Calculated properties

## rutile NbO2 (P42/mnm)
r2SCAN meta-GGA results
E-modulus: 268 GPa

## a-H22N18Si60 (mass density 2.321 g cm⁻³)
r²SCAN+rVV10 results
remark: a learned potential made the glass
E-modulus: 111 GPa
average coordination number Z: 3.78
average nearest-neighbor bond length: 2.108 Å
E_form: -0.170 eV atom⁻¹
pressure P: 2.2 GPa

## a-Si72C28 (mass density 2.424 g cm⁻³)
r²SCAN+rVV10 results
remark: a learned potential made the glass
E-modulus: 154 GPa
average nearest-neighbor bond length: 2.129 Å
E_form: 0.257 eV atom⁻¹
pressure P: -4.9 GPa

## As3GaMgSi (Cc)
r²SCAN+rVV10 results
E-modulus: 90 GPa

## Mn3Si2V3 (R32)
r2SCAN meta-GGA results
E-modulus: 251 GPa

## a-Si56N44 (mass density 2.608 g cm⁻³)
r²SCAN+rVV10 results
remark: a learned potential made the glass
E-modulus: 177.277 GPa
average nearest-neighbor bond length: 1.912 Å
E_form: -0.693 eV atom⁻¹
pressure P: -3.750 GPa

## amorphous Si69N31 at 2.514 g/cm³
r²SCAN+rVV10 results
remark: a learned potential made the glass
E-modulus: 154.693 GPa
average coordination number Z: 3.650
average nearest-neighbor bond length: 2.065 Å
E_form: -0.387 eV atom⁻¹
pressure P: -3.058 GPa

## a-C54H46 (mass density 1.783 g cm⁻³)
r²SCAN+rVV10 results
remark: a learned potential made the glass
E-modulus: 103.773 GPa
average coordination number Z: 3.424
average nearest-neighbor bond length: 1.471 Å
E_form: 0.085 eV atom⁻¹
pressure P: 8.168 GPa

## a-Si64C29N7 (mass density 2.428 g cm⁻³)
r²SCAN+rVV10 results
remark: a learned potential made the glass
E-modulus: 161.144 GPa
average nearest-neighbor bond length: 2.050 Å
E_form: 0.136 eV atom⁻¹
pressure P: -6.405 GPa